DFT results

Task: estimate the r²SCAN result for perovskite CaS3Zr.
Answer: mean Bader charge (Ca) 1.55 e, mean Bader charge (Zr) 2.22 e and mean Bader charge (S) -1.26 e

Task: estimate the HSE06 result for Ag_Si in non-crystalline SiN1.333 (mean over sites) (remark: this method missed its lab check in oxides; a learned potential made the glass; only 3 of 6 sites gave a value).
Answer: vertical level above valence band (charge -1 to 0) 0.35 eV, vertical level below conduction band (charge -1 to 0) 3.99 eV, vertical level above valence band (charge -2 to -1) 1.08 eV and vertical level below conduction band (charge -2 to -1) 3.29 eV

Task: estimate the HSE06 result for H_i in monoclinic O3SeSr (P21/c).
Answer: transition level above valence band (+1/-1) 3.35 eV and transition level below conduction band (+1/-1) 2.53 eV

Q: What does r²SCAN with HSE06 band edges give for an YSn3/InAs(110) Schottky junction (remark: this method failed its lab check)?
A: The electron barrier is -0.56 eV and the hole barrier is 0.81 eV.

Q: What does r²SCAN shifted to the HSE06 gap give for tetragonal LaLi2NpO2Te2 (P4mm)?
A: The theoretical onset above band gap is 0.05 eV, the onset of direct absorption at 10 per μm is 3.17 eV, the direct absorption at 589 nm is 0.00 per μm and the efficiency of an ideal solar cell 0.5 μm thick by direct absorption is 13.2 %.

Task: estimate the r²SCAN result for orthorhombic CNi2 (Pnnm).
Answer: lowest optical phonon at the zone centre (negative if imaginary) 120.4 cm⁻¹

Q: What does r²SCAN+rVV10 give for orthorhombic Ba2GaLaSe5 (Cmc21)?
A: The energy above hull is 28 meV/atom, the cohesive energy is 4.74 eV/atom and the density is 5.34 g/cm³.

Task: estimate the r²SCAN+rVV10 result for triclinic C12H12BrPS (P-1).
Answer: field gradient Vzz (Br) 75.6 ×10²¹ V/m², field gradient's asymmetry (Br) 0.11, quadrupole coupling size (Br) 564 MHz and highest NQR line (Br) 283 MHz

Q: What does r²SCAN give for orthorhombic Co2Cu2Fe2Ge3Sn (Pmm2)?
A: The density of states within about 0.4 eV of the Fermi level is 0.569 states/eV per atom, the spin polarisation near the Fermi level is -24.85 % and the largest spin moment on one atom is 2.467 μB.

Task: estimate the GFN1-xTB (tight binding) result for tetragonal AlInP2 (I-42d) (-3% biaxial strain in the (001) plane).
Answer: energy relative to the unstrained cell 13.17 meV/atom and mean in-plane stress, positive in tension -3.044 GPa

Q: What does r²SCAN give for KAtF2 (R-3m)?
A: The field gradient Vzz (K) is 3.06 ×10²¹ V/m², the field gradient's asymmetry (K) is 0.00, the quadrupole coupling size (K) is 4.45 MHz, the highest NQR line (K) is 2.23 MHz, the field gradient Vzz (At) is 469 ×10²¹ V/m² and the field gradient's asymmetry (At) is 0.00.

Q: What does HSE06 give for Al vacancy in Zn2AlO2N (Cmc21)?
A: The transition level above valence band (+1/-1) is 1.88 eV, the transition level below conduction band (+1/-1) is 1.43 eV and the transition level above valence band (-1/-2) is 3.11 eV.

Task: estimate the LDA result for monoclinic BrCl2Ga (C2/m) (at 6 GPa).
Answer: lowest optical phonon at the zone centre (negative if imaginary) -53.88 cm⁻¹

Task: estimate the HSEsol result for LiLa2FeO6 (R-3) (-3% biaxial strain in the (11-20) plane) (remark: not the ground state; doubtful).
Answer: hole mass (harmonic mean over directions) 1.231 m_e

Q: What does r²SCAN give for orthorhombic NSc2Zn (Cmcm)?
A: The mean interband ε2 from 800 to 2500 nm is 25.

Q: What does r²SCAN give for tetragonal In7Pt2Sr (I4/mmm)?
A: The volume is 25 Å³ per atom.

Q: What does r²SCAN give for cascandite (CaHO9ScSi3)?
A: The static permittivity is 8.

Task: estimate the r²SCAN result for cubic Ni3Sb (Pm-3m).
Answer: colour CIELAB (L*) 80, colour CIELAB (a*) 1, colour CIELAB (b*) 12 and colour CIELAB (C*) 12

Q: What does r²SCAN+rVV10 give for SrAg2SnSeS3 (P1)?
A: The non-polar reference's energy above the crystal is 219 meV/atom.

Task: estimate the r²SCAN result for the (100) surface of BaAl4O7 (Pmn21) (ending in half a plane of BaO over Al).
Answer: surface energy 1.5 J/m²

Q: What does HSE06 give for monoclinic InO12P2STa (Cc)?
A: The theoretical band gap is 5.1 eV.

Q: What does PET-MAD-S 1.6+D3(BJ) (machine-learned potential) give for monoclinic BrFI2 (C2/m)?
A: The volume is 34 Å³ per atom.

Task: estimate the PBEsol result for Ge_In (site 2 of 6) in monoclinic As7Ga2In6Sb (Cm) (1 in 18) (remark: doubtful).
Answer: substitution energy 0.8 eV

Task: estimate the r²SCAN with spin–orbit coupling result for conduction electrons in orthorhombic CdHg2SSe2 (Cmc21) (remark: The undoped crystal's own electrons and holes change the coefficient by 10 μV/K or more up to 10¹⁸ per cm³ at 600 K and up to 10¹⁹ at 900 K, and the second set's often at heavier doping and lower temperature too. Those values hang on the gap, and on giving electrons and holes the same relaxation time. r2SCAN usually makes a gap too narrow. HSE06 gives these bands a gap of 0.54 eV).
Answer: Seebeck coefficient at 600 K (doping 1e+18 per cm³) -110 μV/K and Seebeck coefficient at 600 K (doping 1e+19 per cm³) -80 μV/K